Computed values

Formula; Space group; Functional; Formation energy per atom [eV atom⁻¹]
ReW2MoSe8; Imm2; rev-vdW-DF2; -0.47